First-principles data

With r²SCAN, we obtain for LaRhC2 (P41) a per-atom electron population of the occupied C(2p) states of 3.1 and a mean energy of the filled carbon 2p states measured from the Fermi level of -5.09 eV. With r2SCAN+rVV10, we obtain for C26H18N4 (P-1) a per-atom electron population of the occupied C(2p) states of 2.7, a mean energy of the filled carbon 2p states measured from the valence band edge of -5.01 eV, a per-atom electron population of the occupied H(1s) states of 0.7, a mean energy of the filled hydrogen 1s states measured from the valence band edge of -5.64 eV, a per-atom electron population of the occupied N(2p) states of 3.4 and a mean energy of the filled nitrogen 2p states measured from the valence band edge of -3.68 eV. Calculations on Tl₂AcReO₆ (C2/m) with r²SCAN yield a per-atom electron population of the occupied Tl(6s) states of 1.7, a mean energy of the filled thallium 6s states measured from the valence band edge of -3.44 eV, a per-atom electron population of the occupied Tl(6p) states of 0.5, a mean energy of the filled thallium 6p states measured from the valence band edge of -2.81 eV, a per-atom electron population of the occupied Ac(6d) states of 1.2 and a mean energy of the filled actinium 6d states measured from the valence band edge of -3.64 eV. With r²SCAN, we obtain for La₂YIn₉ (P4/mmm) a per-atom electron population of the occupied La(5d) states of 2.5, a mean energy of the filled lanthanum 5d states measured from the Fermi level of -2.10 eV, a per-atom electron population of the occupied La(4f) states of 0.1, a mean energy of the filled lanthanum 4f states measured from the Fermi level of -1.12 eV, a per-atom electron population of the occupied Y(4d) states of 2.3 and a mean energy of the filled yttrium 4d states measured from the Fermi level of -2.06 eV. Calculations on La2Ni2SbAs (P-6m2) with r²SCAN yield a per-atom electron population of the occupied As(4p) states of 3.8 and a mean energy of the filled arsenic 4p states measured from the Fermi level of -3.41 eV. Calculations on Pb₂CdPuO₆ (C2/m) with r2SCAN+U yield a per-atom electron population of the occupied Pu(6d) states of 1.7, a mean energy of the filled plutonium 6d states measured from the valence band edge of -4.13 eV, a per-atom electron population of the occupied Pu(5f) states of 4.7, a mean energy of the filled plutonium 5f states measured from the valence band edge of -1.89 eV, a per-atom electron population of the occupied O(2p) states of 4.7 and a mean energy of the filled oxygen 2p states measured from the valence band edge of -2.41 eV. With r²SCAN, we obtain for Rh₁₂GaB₆ (Im3̄) a per-atom electron population of the occupied Rh(4d) states of 8.2, a mean energy of the filled rhodium 4d states measured from the Fermi level of -3.06 eV, a per-atom electron population of the occupied Ga(4s) states of 1.1, a mean energy of the filled gallium 4s states measured from the Fermi level of -7.67 eV, a per-atom electron population of the occupied Ga(4p) states of 2.2 and a mean energy of the filled gallium 4p states measured from the Fermi level of -3.97 eV. With r²SCAN, we obtain for La4As3O4 (Amm2) a per-atom electron population of the occupied La(5d) states of 1.3, a mean energy of the filled lanthanum 5d states measured from the Fermi level of -3.52 eV, a per-atom electron population of the occupied La(4f) states of 0.2, a mean energy of the filled lanthanum 4f states measured from the Fermi level of -2.74 eV, a per-atom electron population of the occupied As(4s) states of 1.6 and a mean energy of the filled arsenic 4s states measured from the Fermi level of -10.16 eV.